Within HSE06, Sb4Al4NAs7 [R3m] is found to have a volume of the unit cell (hexagonal axes) of 1230 Å³, a number of formula units Z of 3 and a volume per atom of 25.63 Å³.